{"compound": "Fr₂RbMoF₆", "space_group": "Fm3̄m", "method": "HSE06 hybrid DFT", "calculated electronic band gap [eV]": 3.68}
{"compound": "non-crystalline Hf₂Si₂N₂O₅", "system": "Cl in an interstitial position (Clᵢ), mean over sites", "method": "HSE06 hybrid DFT", "remark": "this method failed its lab check in oxides; a learned potential made the glass", "effective Hubbard U in charge state 0 [eV]": -0.36}
{"compound": "Sr2Rh4AgSb3", "space_group": "P-4m2", "method": "r2SCAN meta-GGA", "Drude plasma energy ħΩ_p [eV]": 3.27, "square root of the mean-square Fermi velocity [×10⁵ m/s]": 3.70, "ρ_0 × λ [×10⁻¹⁶ Ω m²]": 18.5, "lowest free-carrier plasma energy [eV]": 2.82, "maximum Drude plasma frequency [eV]": 3.47, "best-axis ρλ [×10⁻¹⁶ Ω m²]": 16.4}
{"compound": "(101) MgZrN₂ surface", "space_group": "I4₁/amd", "system": "4.0 Å film", "method": "PET-OMAD-S (machine-learned potential)", "surface energy σ [J/m2]": 1.57}
{"compound": "Sr₃AcMn₂O₈", "space_group": "Amm2", "method": "r2SCAN+U", "√⟨u²⟩ per Cartesian component for Sr at 298 K [angstrom]": 0.077, "√⟨u²⟩ per Cartesian component for Mn at 298 K [angstrom]": 0.061, "√⟨u²⟩ per Cartesian component for Ac at 298 K [angstrom]": 0.068, "√⟨u²⟩ per Cartesian component for O at 298 K [angstrom]": 0.088}
{"compound": "Li₄CuP₆O₁₈", "space_group": "P1", "method": "r2SCAN+U", "average partial charge on lithium by Bader partitioning [e]": 0.92, "average partial charge on copper by Bader partitioning [e]": 1.35, "average partial charge on phosphorus by Bader partitioning [e]": 3.87, "average partial charge on oxygen by Bader partitioning [e]": -1.57}
{"compound": "Cu₂ZnAlSe₄", "space_group": "I4̄2m", "method": "r2SCAN meta-GGA", "reflectance at 450 nm [%]": 18, "reflectance at 550 nm [%]": 13, "reflectance at 633 nm [%]": 12, "reflectance at 650 nm [%]": 12}
{"compound": "Cu2CdGeSe3S", "space_group": "Cm", "system": "(001) surface, ending in half a plane of Cu over SeS, from the bulk band edges", "method": "r2SCAN meta-GGA", "surface EA [eV]": 4.66}
{"compound": "Sr₄SbNTe", "space_group": "Cmcm", "method": "r2SCAN+SOC", "remark": "The undoped crystal's own electrons and holes change the coefficient by 10 μV/K or more up to 10¹⁹ per cm³ at 900 K, and the second set's often at heavier doping and lower temperature too. Those values hang on the gap, and on giving electrons and holes the same relaxation time. r2SCAN usually makes a gap too narrow. HSE06 gives these bands a gap of 1.09 eV", "Seebeck coefficient along a at zero doping and T = 600 K [uV/K]": -170, "Seebeck coefficient along a at zero doping and T = 900 K [uV/K]": -117, "intrinsic Seebeck coefficient along the b axis at 600 K [uV/K]": -244, "intrinsic Seebeck coefficient along the b axis at 900 K [uV/K]": -245, "intrinsic Seebeck coefficient along the c axis at 600 K [uV/K]": -166, "intrinsic Seebeck coefficient along the c axis at 900 K [uV/K]": -114}
{"compound": "RbAgZrBr₆", "space_group": "P3̄1c", "method": "r2SCAN+rVV10 shifted to the HSE06 gap", "long-wavelength limit of the optical refractive index n_∞": 1.89, "high-frequency relative permittivity": 3.56, "589 nm refractive index": 1.96, "long-wavelength refractive-index anisotropy": 0.040, "birefringence Δn at 589 nm": 0.060, "Abbe number V_d": 14}
{"compound": "Li₁₀Zn₄O₉", "space_group": "P4₂/nmc", "system": "at 300 K", "method": "r2SCAN meta-GGA", "κ_L [W m-1 K-1]": 5.7, "isotopically pure lattice thermal conductivity [W m-1 K-1]": 5.8, "lattice thermal conductivity of a polycrystal with 100 nm grains [W m-1 K-1]": 3.8, "lattice heat diffusivity [mm²/s]": 1.7, "constant-volume volumetric heat capacity ρc_v [MJ/(m³ K)]": 3.25, "anharmonic phonon linewidth as a percentage of phonon frequency (weighted by heat capacity)": 2.3}
{"compound": "BaMoON2", "space_group": "C2221", "system": "holes", "method": "HSE06+SOC", "thermopower at 600 K for a doping level of 1e+18 cm⁻³ [uV/K]": 760, "thermopower at 600 K for a doping level of 1e+19 cm⁻³ [uV/K]": 562, "thermopower at 600 K for a doping level of 1e+20 cm⁻³ [uV/K]": 368, "thermopower at 600 K for a doping level of 1e+21 cm⁻³ [uV/K]": 189}